At the HSE06 hybrid DFT level, Cd2P2Se6 (R-3) shows a theoretical minimum vertical gap between the valence and conduction bands of 2.32 eV.
At the r2SCAN meta-GGA level, triclinic Fe₅CoP₂ (P1) shows a magnetic moment of 1.61 μB/atom.